Task: estimate the DFT-r2SCAN result for MnCoGe [Pnma].
Answer: mean CLTE (1000 K) 14.1 ppm/°C

Q: What does DFT-r2SCAN give for BaAl$_{4}$Sb$_{2}$O$_{12}$ [I4/m]?
A: The mean CLTE (1000 K) is 8.2 ppm/°C and the mean CLTE (1300 K) is 8.3 ppm/°C.

Task: estimate the DFT-r2SCAN result for Zn4SeS3 [P-43m].
Answer: mean CLTE (100 K) 2.9 ppm/°C, mean CLTE (200 K) 6.4 ppm/°C, mean CLTE (300 K) 7.5 ppm/°C, mean CLTE (400 K) 8.0 ppm/°C, mean CLTE (500 K) 8.2 ppm/°C and mean CLTE (700 K) 8.4 ppm/°C

Q: What does DFT-r2SCAN give for HoPtSn [P-62m]?
A: The mean CLTE (100 K) is 8.9 ppm/°C, the mean CLTE (200 K) is 10.5 ppm/°C, the mean CLTE (300 K) is 10.9 ppm/°C, the mean CLTE (400 K) is 11.0 ppm/°C, the mean CLTE (500 K) is 11.1 ppm/°C and the mean CLTE (700 K) is 11.2 ppm/°C.

Task: estimate the DFT-r2SCAN result for MgIn2S4 [Fd-3m].
Answer: mean CLTE (100 K) 4.0 ppm/°C, mean CLTE (200 K) 7.5 ppm/°C, mean CLTE (300 K) 8.6 ppm/°C, mean CLTE (400 K) 9.1 ppm/°C, mean CLTE (500 K) 9.3 ppm/°C and mean CLTE (700 K) 9.5 ppm/°C

Task: estimate the DFT-r2SCAN result for BaRu$_{4}$Sb$_{12}$ [Im-3].
Answer: mean CLTE (100 K) 6.4 ppm/°C, mean CLTE (200 K) 8.6 ppm/°C, mean CLTE (300 K) 9.1 ppm/°C, mean CLTE (400 K) 9.3 ppm/°C, mean CLTE (500 K) 9.5 ppm/°C and mean CLTE (700 K) 9.7 ppm/°C

Q: What does DFT-r2SCAN give for SrPdIn$_{2}$ [Cmcm]?
A: The mean CLTE (100 K) is 15.2 ppm/°C, the mean CLTE (200 K) is 17.5 ppm/°C, the mean CLTE (300 K) is 18.0 ppm/°C, the mean CLTE (400 K) is 18.2 ppm/°C, the mean CLTE (500 K) is 18.3 ppm/°C and the mean CLTE (700 K) is 18.4 ppm/°C.

Task: estimate the r2SCAN+rVV10 result for ordered W$_{0.25}$Mo$_{0.75}$Se$_{2}$ [P-6m2].
Answer: mean CLTE (1000 K) 8.4 ppm/°C and mean CLTE (1300 K) 8.4 ppm/°C

Task: estimate the DFT-r2SCAN result for ordered W$_{0.875}$Mo$_{0.125}$ [Im-3m].
Answer: mean CLTE (1000 K) 4.6 ppm/°C and mean CLTE (1300 K) 4.7 ppm/°C

Task: estimate the DFT-r2SCAN result for GaNbO4 [C2/m].
Answer: mean CLTE (1300 K) 5.7 ppm/°C

Measurements on InAs (F-43m) find a linear thermal expansion coefficient of 5.2 10⁻⁶/K.
Task: estimate the r2SCAN+rVV10 result for cubic InAs [F-43m].
Answer: mean CLTE (100 K) 2.1 ppm/°C, mean CLTE (200 K) 4.3 ppm/°C, mean CLTE (300 K) 4.9 ppm/°C, mean CLTE (400 K) 5.1 ppm/°C, mean CLTE (500 K) 5.3 ppm/°C and mean CLTE (700 K) 5.4 ppm/°C

Q: What does DFT-r2SCAN give for LaPt$_{2}$B [P6$_{2}$22]?
A: The mean CLTE (100 K) is 7.5 ppm/°C, the mean CLTE (200 K) is 8.9 ppm/°C, the mean CLTE (300 K) is 9.4 ppm/°C, the mean CLTE (400 K) is 9.7 ppm/°C, the mean CLTE (500 K) is 9.8 ppm/°C and the mean CLTE (700 K) is 10.0 ppm/°C.